CaZnO2 (No. 156) by LDA => conventional cell volume 55.77 Å³, number of formula units Z 1, volume per atom 13.94 Å³
SrCuOSe (No. 63) by r²SCAN+rVV10 => cell volume V 320.1 Å³, number of atoms in the cell 16, volume per atom 20.01 Å³
PdPt2Au (Cmmm) by r²SCAN => unit cell volume 2010 Å³, number of formula units Z 32
WSiC2 (No. 115) by PBE => unit cell volume (4 atoms) 47.58 Å³
V2GeO (Cmmm) by PBEsol => unit cell volume 97.58 Å³, number of formula units Z 2
CoAg (No. 187) by LDA => volume of the unit cell 26.54 Å³, number of atoms in the cell 2
TiPtAl2 (No. 123) by LDA => unit cell volume (Z = 1) 57.81 Å³
Ti3Co2Au3 (P-62m) by MACE-MPA-0 (machine-learned potential) => cell volume V 122.0 Å³, number of formula units Z 1, volume per atom 15.25 Å³